Q: What does isotropic Eliashberg theory in r²SCAN give for In4O (P-3m1) (spin-orbit: if heavy)?
A: The superconducting temperature by isotropic Eliashberg theory is 3.7 K.

Task: estimate the isotropic Eliashberg theory in r²SCAN result for SnZr2C MAX phase (P6_3/mmc, No. 194).
Answer: superconducting temperature by isotropic Eliashberg theory 0.1 K